DFT results

## cubic ZnBe3Se4 in P-43m, No. 215, nitrogen substituting for selenium (NSe)
r2SCAN with HSE06 band edges results
charge-state transition level (−1/0) referenced to the VBM: 0.19 eV
charge-state transition level (−1/0) under the CBM: 3.37 eV

## orthorhombic Sc5Pt2 in Ibam, No. 72
r2SCAN results
volume per atom: 20.5 Å³/atom

## rhombohedral Y4Mg3In in R-3m, No. 166
r2SCAN results
free-carrier plasma energy without interband screening: 2.83 eV
energy of the lowest plasmon mode: 11.84 eV
solar absorptance of an opaque sample: 46 %
daylight transmittance of a 10 nm film: 25 %
energy width ΔE of the hyperbolic window: 0.00 eV
⟨ε2^inter⟩ (800–2500 nm): 22

## tetragonal SrRhSn5 in P4/mmm, No. 123
r2SCAN results
number of electrons in occupied 4d states per Rh atom: 8.5
normalized first moment of the occupied Rh 4d projected density of states about EF: -2.81 eV
number of electrons in occupied 5s states per Sn atom: 1.6
normalized first moment of the occupied Sn 5s projected density of states about EF: -7.19 eV
number of electrons in occupied 5p states per Sn atom: 2.6
normalized first moment of the occupied Sn 5p projected density of states about EF: -3.13 eV

## cubic CoSi2(110)/cubic SiGe(110)
r2SCAN+rVV10 results
shortest distance across the interface: 2.30 Å
interfacial dipole: 0.0808 eV

## C14H10IN3O2 in P-1
r2SCAN+rVV10 results
volume per atom: 10.8 Å³/atom

## rhombohedral CsRb2Au3P2 in R-3m, No. 166
r2SCAN+rVV10 results
calculated band-gap energy: 1.47 eV

## monoclinic BaThI6 in Cc, No. 9
r2SCAN+rVV10 results
closest Th–I contact distance: 3.04 Å
closest Ba–I contact distance: 3.39 Å

## orthorhombic La2Ta3O8S2 in Pnnm, No. 58, lanthanum vacancy defect (VLa), 4g (0.21, 0.34, 0), in the defect's most favourable growth limit
r2SCAN with HSE06 band edges results
formation energy for EF in the middle of the band gap: 0.24 eV

## BiPtSe in P3m1
r2SCAN results
L* value: 78
CIE 1976 a* coordinate: 1
CIELAB yellow-blue coordinate b*: -7
colour coordinate C* (CIELAB): 7

## cubic Cs2SrSnCl6 in Fm-3m, No. 225
HSE06 results
volume per atom: 36.3 Å³/atom

## tetragonal Mn3Ga2Cr12Se24 in I-4m2, No. 119
r2SCAN results
electron effective mass for density of states calculations: 0.38 m0
Nc at 300 K: 5.8e+18 per cm³
separation between the lowest conduction band and the next one of the same spin: 0.60 eV
energy separation to the opposite-spin conduction band minimum: 0.13 eV
hole mass: 3.3 m0
hole density-of-states effective mass: 2.6 m0